Simulation summary

Within r2SCAN+U, Fe1 La1 O6 Po1 (space group P3̄1c, trigonal) is found to have an electron band mass of 1.30 m0.
Within HLE16, MgNb₂O₆ (magnesium niobate) (space group C2/m, monoclinic) (remark: doubtful) is found to have an electron band mass of 1.85 m0.
Ca1 Cl2 H2 Yb1 (space group P4mm, tetragonal) was studied in r2SCAN meta-GGA, where its electron band mass equals 0.64 m0.
Within r2SCAN+rVV10, Rb3AlSe3 (space group C2/m) is found to have an electron band mass of 0.31 m0.
Within HISS, Cl2 H4 K3 Rb3 (space group C2, monoclinic) is found to have an electron band mass of 0.62 m0.
Br2 Cl4 In1 Li1 Rb2 (space group P1̄, triclinic) was studied in r2SCAN+D4, where its electron band mass equals 0.69 m0.
Ag1 Al1 Cl6 Cs1 Fr1 (space group F4̄3m, cubic) was studied in r2SCAN+rVV10+SOC, where its electron band mass equals 0.34 m0.
Within r2SCAN meta-GGA, TlBi2InO6 (space group R3) is found to have an electron band mass of 2.20 m0.
Mg3 S1 Se2 (space group Cc, monoclinic) was studied in r2SCAN+rVV10, where its electron band mass equals 0.24 m0.
Cs2ZnSi (space group Cmcm) (-1% biaxial strain in the (001) plane) was studied in r2SCAN meta-GGA (remark: doubtful), where its electron band mass equals 0.49 m0.
Tl3ClBr2 (space group P-3m1) was studied in DFT-LDA (remark: doubtful), where its electron band mass equals 0.27 m0.
Within r2SCAN+rVV10, C₁₃H₁₄FIN₂ (space group P1̄, triclinic) is found to have an electron band mass of 7.70 m0.
KTbSiS4 (space group P21) was studied in r2SCAN+rVV10, where its electron band mass equals 1.30 m0.
Within r2SCAN+U, Mg1 Mn5 O24 P6 Ti1 (space group P1, triclinic) is found to have an electron band mass of 13.00 m0.
C10H10CoN4O4 (space group P21/c) was studied in r2SCAN+rVV10, where its electron band mass equals 11.00 m0.
Al1 Au1 Zr1 (space group F4̄3m, cubic) was studied in mTASK, where its electron band mass equals 0.42 m0.
Within r2SCAN meta-GGA, Na2LiGaP2 (space group Ibam) is found to have an electron band mass of 0.69 m0.
N4 Na3 O12 Rb1 (space group R32, rhombohedral) was studied in r2SCAN meta-GGA, where its electron band mass equals 2.60 m0.
Within r2SCAN meta-GGA, Ba₃WO₆ (tribarium tungstate) (space group Fm3̄m, cubic) is found to have an electron band mass of 0.70 m0.
Within r2SCAN+rVV10, Ba1 Cu1 Te3 Y1 (space group P2₁/m, monoclinic) is found to have an electron band mass of 0.45 m0.
Within r2SCAN meta-GGA, Al2 As3 Ga4 P3 (space group Pm, monoclinic) ([100] axis strained by +3.6%, remaining dimensions unchanged) is found to have an electron band mass of 0.20 m0.
Cl3 O2 Re1 (space group Pnnm, orthorhombic) was studied in r2SCAN+rVV10, where its electron band mass equals 17.00 m0.
In experiments on Bi2Te3 (tetradymite, R-3m), the electron mass is 0.58 m_e (density-of-states). Within r2SCAN meta-GGA, Bi₂Te₃ (bismuth telluride) (space group P2₁/m, monoclinic) is found to have an electron band mass of 0.14 m0.
Within r2SCAN meta-GGA, Ba4 C1 Ca1 Cu2 O9 (space group Amm2, orthorhombic) is found to have an electron band mass of 1.10 m0.